{"compound": "ScTi₂TaN₄", "space_group": "P2/m", "method": "r²SCAN", "N 2p electron count per atom (filled states)": 4.2, "centroid of the occupied N 2p PDOS (EF = 0) [eV]": -5.61}
{"compound": "Na3Ca2TcO6", "space_group": "C2/m", "method": "r²SCAN", "⟨q_Bader⟩(Na) [e]": 0.86, "⟨q_Bader⟩(Ca) [e]": 1.53, "⟨q_Bader⟩(Tc) [e]": 2.26, "⟨q_Bader⟩(O) [e]": -1.32}